Calculated properties

Cd0.1875Mg0.8125S/ZnS0.3125Te0.6875 on MgS0.5Se0.5(001)
functional: HSE06 + SOC
conduction band offset (ZnS<sub>0.3125</sub>Te<sub>0.6875</sub> relative to Cd<sub>0.1875</sub>Mg<sub>0.8125</sub>S): -0.005 eV
valence band offset (Cd<sub>0.1875</sub>Mg<sub>0.8125</sub>S relative to ZnS<sub>0.3125</sub>Te<sub>0.6875</sub>): -2.048 eV
calculated energy gap of Cd<sub>0.1875</sub>Mg<sub>0.8125</sub>S: 3.800 eV
calculated energy gap of ZnS<sub>0.3125</sub>Te<sub>0.6875</sub>: 1.747 eV

MgCu<sub>3</sub>Al<sub>2</sub> (space group P4/mmm)
functional: r2SCAN
EFG V<sub>zz</sub> (Mg): 0.20 ×10²¹ V/m²
(V<sub>xx</sub> − V<sub>yy</sub>)/V<sub>zz</sub> at the Mg site: 0.00
absolute value of the nuclear quadrupole coupling constant of magnesium: 0.967 MHz
highest zero-field quadrupole resonance frequency of the Mg nuclei: 0.290 MHz
EFG V<sub>zz</sub> (Al): -0.24 ×10²¹ V/m²
(V<sub>xx</sub> − V<sub>yy</sub>)/V<sub>zz</sub> at the Al site: 0.00

Ag<sub>2</sub>CrF<sub>8</sub> (space group P-1)
functional: r2SCAN
ratio of bulk to shear moduli (K/G): 3.46
v<sub>l</sub>: 4.25 km/s
shear-wave speed c<sub>s</sub>: 1.94 km/s
average elastic wave velocity v<sub>m</sub>: 2.19 km/s
T<sub>D</sub>: 279 K
lower limit of lattice thermal conductivity: 0.83 W/mK

GdYSe<sub>2</sub>F<sub>2</sub> (space group P4mm)
functional: r2SCAN
EFG V<sub>zz</sub> (Gd): 6.31 ×10²¹ V/m²
(V<sub>xx</sub> − V<sub>yy</sub>)/V<sub>zz</sub> at the Gd site: 0.00
absolute value of the nuclear quadrupole coupling constant of gadolinium: 194 MHz
highest zero-field quadrupole resonance frequency of the Gd nuclei: 96.9 MHz
EFG V<sub>zz</sub> (Y): 3.64 ×10²¹ V/m²
(V<sub>xx</sub> − V<sub>yy</sub>)/V<sub>zz</sub> at the Y site: 0.00

Sr<sub>2</sub>NiZn<sub>6</sub> (space group P-3m1)
functional: r2SCAN
volume-normalized absorption cross section of a small nanosphere in water (400–700 nm): 17 μm²/μm³
volume-normalized absorption cross section of a small nanosphere in water (700–1350 nm): 4.0 μm²/μm³

LiTlHPO<sub>3</sub> (space group C2), N on the O site, site 4c at 0.15 0.56 0.59
functional: DD-RSH-CAM
(+1/0) defect level above the top of the valence band: 2.10 eV
(+1/0) defect level below the bottom of the conduction band: 4.25 eV
(0/-1) defect level above the top of the valence band: 2.86 eV
(0/-1) defect level below the bottom of the conduction band: 3.49 eV

Sr<sub>2</sub>Ni<sub>9</sub>Ge (space group Cmmm)
functional: r2SCAN
magnetization M: 0.24 μB/atom

Tb<sub>3</sub>Si<sub>2</sub>O<sub>6</sub>Cl<sub>5</sub> (space group C2/m)
functional: r2SCAN
CBM effective mass: 1.70 mₑ

pyrite-type magnesium fluoride
functional: r2SCAN
ratio of bulk to shear moduli (K/G): 1.83
v<sub>l</sub>: 7.62 km/s
shear-wave speed c<sub>s</sub>: 4.28 km/s
average elastic wave velocity v<sub>m</sub>: 4.77 km/s
T<sub>D</sub>: 658 K
lower limit of lattice thermal conductivity: 1.9 W/mK
expt.: MgF2 (rutile, P42/mnm): longitudinal speed of sound 7.41 km/s (polycrystal, 298 K, ultrasonic pulse), transverse speed of sound 4.164 km/s (polycrystal, 298 K, ultrasonic pulse); MgF2 (tetragonal, P42/mnm): Debye temperature 535 K (single crystal)

C<sub>14</sub>H<sub>26</sub>Cu<sub>2</sub>N<sub>4</sub>O<sub>10</sub> (space group P-1)
functional: r2SCAN+rVV10
N 2p PDOS per atom integrated over occupied states: 3.9
band center ε_2p − E<sub>VBM</sub> of occupied N states: -6.06 eV
H 1s PDOS per atom integrated over occupied states: 0.5
band center ε_1s − E<sub>VBM</sub> of occupied H states: -6.22 eV
Cu 3d PDOS per atom integrated over occupied states: 9.3
band center ε_3d − E<sub>VBM</sub> of occupied Cu states: -2.17 eV

CsOH·2H<sub>2</sub>O (space group Pca2<sub>1</sub>), Ba on the Cs site, site 4a at 0.15 0.4 0.39, in the growth that favours it most
functional: r2SCAN with HSE06 band edges
remark: further charges may be stable
formation energy in the +1 charge state with the Fermi level at the valence band maximum: -2.50 eV
formation energy in the 0 charge state with the Fermi level at the valence band maximum: 2.70 eV
formation energy in the -1 charge state with the Fermi level at the valence band maximum: 9.83 eV

ZrAuIn<sub>2</sub> (space group P4/mmm)
functional: optB88-vdW
remark: without LO-TO splitting
highest Γ-point phonon frequency: 186 1/cm

LiPaBr<sub>4</sub> (space group C2/m)
functional: r2SCAN+rVV10
energy above the hull (EAH): 62 meV/atom
cohesive energy: 4.01 eV atom⁻¹
density ρ: 5.20 g/cm^3
ΔE<sub>f</sub> with SOC: -1.594 eV atom⁻¹

Nb3Co4Zn (space group R-3m)
functional: GAM
electronic density of states near the Fermi level (within about 0.2 eV): 0.569 states/eV per atom
spin polarisation near the Fermi level: 79.95 %
maximum atom-resolved spin moment: 1.506 μB

Co<sub>2</sub>PtSi<sub>2</sub> (space group P4/mbm)
functional: r2SCAN
partial DOS of Co 3d states at E<sub>F</sub> per eV and Co atom: 0.64
partial DOS of Pt 5d states at E<sub>F</sub> per eV and Pt atom: 0.38
partial DOS of Si 3p states at E<sub>F</sub> per eV and Si atom: 0.15

ScSbSe (space group P4/nmm)
functional: HSE06
minimum optical phonon frequency ω<sub>min</sub> at the Γ point (imaginary modes negative): 48.70 1/cm

zinc-blende indium(III) phosphide (space group F-43m), O on the P site next to a P-site vacancy
functional: r2SCAN
remark: the host may rearrange around O_P–v_P(+2); at or just beyond a band edge in HSE06
(+4/+2) defect level above the top of the valence band: -0.37 eV

Mg<sub>3</sub>B<sub>4</sub> (space group R-3m)
functional: rev-vdW-DF2
density ρ: 2.44 g/cm^3
energy relative to the most stable decomposition products: 8 meV/atom
DOS at E<sub>F</sub>: 0.25 per eV per atom

KNaMnH<sub>6</sub> (space group F-43m)
functional: SevenNet-0 (machine-learned potential)
mean atomic volume: 12.6 Å3/atom

ordered Cs<sub>0.5</sub>K<sub>0.5</sub>TiBr<sub>4</sub> (space group P-1)
functional: r2SCAN+U+rVV10
energy above the hull (EAH): 108 meV/atom
density ρ: 3.46 g/cm^3

Ni<sub>3</sub>VTe<sub>4</sub> (space group P-43m)
functional: r2SCAN
local magnetic moment on Ni: 0.38 μB
local magnetic moment on V: 1.01 μB

KTbS<sub>2</sub> (0001) (R-3m) on top of Al<sub>2</sub>O<sub>3</sub> (0001) (R-3c)
functional: r2SCAN+rVV10 with HSE06 band edges
remark: 4f levels left out
valence band offset (KTbS<sub>2</sub> relative to Al<sub>2</sub>O<sub>3</sub>): 2.65 eV
conduction band offset (KTbS<sub>2</sub> relative to Al<sub>2</sub>O<sub>3</sub>): -2.40 eV

ordered ZnTe<sub>0.5</sub>Se<sub>0.5</sub> (space group I-42d), at 300 K
functional: r2SCAN+rVV10
κ<sub>lat</sub> (a axis): 12 W/mK
κ<sub>L</sub> along b: 12 W/mK
κ<sub>lat</sub> (c axis): 12 W/mK

Nb<sub>5</sub>Mn<sub>4</sub>P<sub>4</sub> (space group I4/m)
functional: r2SCAN
d(log moment)/d(log volume): 2.73
bulk modulus of elasticity: 185 GPa

C<sub>3</sub>H<sub>5</sub>N (space group Pnma)
functional: r2SCAN+rVV10
electron effective mass along the c axis: 0.63 mₑ
electron effective mass m<sub>e</sub>* along the a direction: 1.2 mₑ
effective mass of electrons along the crystallographic b axis: 1.3 mₑ

Pb2CuO2H2Br3 (space group I4_1/acd, no. 142)
functional: r2SCAN+rVV10
energy above the hull (EAH): 3 meV/atom
cohesive energy: 3.55 eV atom⁻¹
density ρ: 6.35 g/cm^3
ΔE<sub>f</sub> with SOC: -0.969 eV atom⁻¹

In0.75Al0.1875Ga0.0625P/Zn0.3125Mg0.6875S on AlAs(110)
functional: HSE06 + SOC
remark: this method failed a lab check: barrier for electrons
conduction band offset (Zn<sub>0.3125</sub>Mg<sub>0.6875</sub>S relative to In<sub>0.75</sub>Al<sub>0.1875</sub>Ga<sub>0.0625</sub>P): 0.226 eV

Mn3Co (space group Immm), (011) surface, ending in half a plane of Mn over Mn and Co
functional: r2SCAN
average surface stress (f<sub>xx</sub> + f<sub>yy</sub>)/2 (positive in tension): 2.2 N/m

P4/mmm MnPt(110) on I4/mmm Pt2Si(101)
functional: r2SCAN+rVV10
separation work: 2.96 J m-2
minimum distance across the interface d<sub>min</sub>: 2.49 Å
contact potential: -0.380 eV

C<sub>8</sub>H<sub>9</sub>NO<sub>9</sub>Zn (space group P-1)
functional: r2SCAN+rVV10
second-order elastic constant C<sub>11</sub>: 39.9 GPa
second-order elastic constant C<sub>12</sub>: 15.8 GPa
second-order elastic constant C<sub>13</sub>: 15.6 GPa
second-order elastic constant C<sub>22</sub>: 58.2 GPa
second-order elastic constant C<sub>23</sub>: 22.3 GPa
second-order elastic constant C<sub>33</sub>: 55.0 GPa

TaVC<sub>2</sub> (space group R-3m)
functional: r2SCAN
ΔE<sub>f</sub>: -0.58 eV atom⁻¹

Ba<sub>3</sub>LaZn<sub>4</sub> (space group P4/mmm)
functional: r2SCAN
Zn 3d PDOS per atom integrated over occupied states: 10
centre of gravity of the occupied Zn 3d states with respect to the Fermi energy: -7.20 eV